Calculated properties

Zn4HgSeTe4 (P1), +2.4% biaxial strain in the (001) plane | HSE06 | longest distance from Te to its first shell of neighbours 2.848 Å | strain normal to the (001) plane -2.151 %